Computed values

When Ca₆Ir₆AlGa₂ in Immm is calculated with PBEsol, the E_f is -0.54 eV per atom.
We ran HISS on a neutral W vacancy in a sheet of WMoSeTe3 (36-atom cell) and found that its computed largest energy gap near the Fermi level is 0.347 eV.
When V4C2PS in P-6m2 is calculated with r2SCAN, the ε1 at 633 nm is 0.35 and the imaginary part of the dielectric function at 633 nm is 18.
We ran r2SCAN on Ru₂PdZn₉ in P4/mmm and found that its width of the photon-energy range with hyperbolic dispersion is 0.00 eV and its interband ε2 averaged over 800–2500 nm is 37.
We ran r2SCAN on Hf₂Zn₃(001) in I4/mmm and found that its work function Φ is 3.84 eV.
When Ni₂Cu₂Zn₃Ge in Pn-3m is calculated with HSE06, the computed band gap is 0.00 eV.
We ran r²SCAN + SOC on skippenite (Bi₂TeSe₂) in R-3m (remark: The undoped crystal's own electrons and holes change the coefficient by 10 μV/K or more up to 10¹⁹ per cm³ at 300 K, up to 10²⁰ at 600 K and up to 10²⁰ at 900 K, and the second set's often at heavier doping and lower temperature too. Those values, of which some even have their sign reversed, hang on the gap, and on giving electrons and holes the same relaxation time. r2SCAN usually makes a gap too narrow. HSE06 gives these bands a gap of 0.19 eV) and found that its undoped Seebeck coefficient at 300 K is -106 μV/K and its undoped Seebeck coefficient at 600 K is -55 μV/K.
When Ag₂MgSnSe₄ in I-4 is calculated with HSE06 + SOC, the 900 K conductivity-to-relaxation-time ratio (undoped) is 0.0019 ×10¹⁸ per Ω m s.
When LiVO₂ in C2/m (300 K) is calculated with r²SCAN+U, the phonon thermal conductivity (κph) is 11 W m-1 K-1, the isotope-pure lattice thermal conductivity (LTC) is 11 W m-1 K-1, the lattice thermal conductivity at a grain size of 100 nm is 8.7 W m-1 K-1, the lattice thermal diffusivity (D_lat) is 3.1 mm²/s, the heat capacity at constant volume (Cv) is 3.52 MJ/(m³ K) and the anharmonic phonon linewidth as a percentage of phonon frequency (weighted by heat capacity) is 2.4.
When Imm2 SrSi6N8(100) on P41212 TeO2(101) is calculated with r²SCAN+rVV10 with HSE06 band edges, the valence band lineup (SrSi₆N₈ measured from TeO₂) is 1.31 eV and the conduction band lineup (SrSi₆N₈ measured from TeO₂) is 1.62 eV.
When BaPtIn₂Sn in I4mm is calculated with r2SCAN (remark: metallic, and in good metals electrons carry most of the heat), the K/G is 2.45, the P-wave velocity VP is 3.39 km s⁻¹, the S-wave velocity VS is 1.74 km s⁻¹, the mean sound velocity vm is 1.95 km s⁻¹, the T_Debye is 194 K and the κL,min is 0.42 W m-1 K-1.
When MgZr₅In₃ in P6₃/mcm is calculated with r2SCAN, the average QTAIM charge of Zr is 0.80 e and the average QTAIM charge of In is -1.72 e.
When Hf₂TaMn₃ in P6₃/mmc is calculated with r2SCAN, the C11 is 236 GPa, the C12 is 81.5 GPa, the C13 is 43.0 GPa, the C33 is 179 GPa and the C44 is 63.0 GPa.
We ran r²SCAN with HSE06 band edges on a phosphorus-for-sulfur substitution in BaPt₂S₃ in P4₁2₁2 (4a (0.74, 0.74, 0), allowed μi giving the lowest defect ΔHf) and found that its defect formation energy at mid-gap is 0.20 eV.
We ran r²SCAN+U on CsMn₂F₆ in Imma and found that its net spin moment is 1.00 μ_B/atom.
When ScVCo₂Sb₂ in Pmn2₁ is calculated with r2SCAN, the average volume per atom is 17.1 Å3/atom.
We ran rVV10 on MoNbS₄ in Pmmn and found that its density of electronic states g(E) within roughly 0.4 eV on either side of the Fermi level is 0.559 states/eV per atom.
When holes in ScO2 in C2/m is calculated with HSE06 + SOC, the Seebeck coefficient at 300 K and a carrier concentration of 1e+18 cm⁻³ is 705 μV/K, the Seebeck coefficient at 300 K and a carrier concentration of 1e+19 cm⁻³ is 507 μV/K, the Seebeck coefficient at 300 K and a carrier concentration of 1e+20 cm⁻³ is 311 μV/K and the Seebeck coefficient at 300 K and a carrier concentration of 1e+21 cm⁻³ is 135 μV/K.
We ran HSE06 on AlB₃NAs₃ in Pm and found that its lowest Γ-point phonon frequency excluding acoustic modes (imaginary reported as negative) is -97.81 1/cm.
We ran r²SCAN with HSE06 band edges on Li on Zn's site in alpha-ZnP2O6 in C2/c (remark: further charges may be stable) and found that its acceptor level (0/-) above Ev is 1.70 eV and its acceptor level (0/-) below Ec is 5.38 eV.
We ran r²SCAN0 on BaAu₂SiS₃Se in P1 and found that its computed band gap is 2.69 eV.
When Tl₄TmBi₃S₈ in R-3m is calculated with r²SCAN+rVV10, the electron DOS effective mass is 0.20 m_0, the effective density of states in the conduction band at 300 K is 2.2e+18 cm^-3, the E_CB2 − E_CB1 is 0.27 eV, the hole effective mass is 0.37 m_0, the valence band DOS mass is 0.34 m_0 and the effective density of states for holes at T = 300 K is 4.9e+18 cm^-3.
We ran r²SCAN+rVV10 on RbSb in P21/c and found that its ρ is 4.16 g/cm3, its formation energy ΔEcp relative to the most competing phases is -43 meV atom⁻¹ and its cohesive energy is 2.38 eV per atom. Measurements on RbSb (P212121) find a density of 4.08 g/cm³ (X-ray).
When P-6m2 LiPd (10-10) on top of Fm-3m Au (100) is calculated with r²SCAN+rVV10, the shortest nearest-neighbor distance across the interface is 2.61 angstrom.
When Na₂Mn₂(C₂O₄)(SO₃)₂·2H₂O in C2/c is calculated with r²SCAN + SOC, the MAE per unit volume is 0.028 MJ/m³ and the magneto-crystalline anisotropy energy E_MCA is 0.024 meV per magnetic atom.
When LuNiGe₃ in Cmmm is calculated with r2SCAN, the ρλ along the worst axis is 52.4 ×10⁻¹⁶ Ω m².
We ran r2SCAN on Cr₃SnS₈ in R-3m (remark: has imaginary modes; without LO-TO splitting) and found that its highest optical phonon frequency at Γ is 329 1/cm.
When Cd4TeSe3 in Pmm2 is calculated with the RPA on a reaction (on r²SCAN's orbitals), the reaction energy ΔEr for liberating Se(s) at the RPA level is 1.45 eV per Se atom.
We ran r²SCAN+U+rVV10 on Cs₂LiTiCl₆ in Immm and found that its electron effective mass along [100] is 2.0 m_0, its electron effective mass along b is 4.7 m_0 and its me*[001] is 16 m_0.
We ran vdW-DF-cx on LuSe₂ in P2₁/c and found that its net spin moment is 0.00 μ_B/atom.
We ran r2SCAN on chalcopyrite BeGeN₂ and found that its K/G is 1.35, its P-wave velocity VP is 9.17 km s⁻¹, its S-wave velocity VS is 5.60 km s⁻¹, its mean sound velocity vm is 6.18 km s⁻¹, its T_Debye is 879 K and its κL,min is 2.6 W m-1 K-1.
When Zr₄BiSbAs₂ in P-6m2 is calculated with r2SCAN, the E_f is -1.05 eV per atom.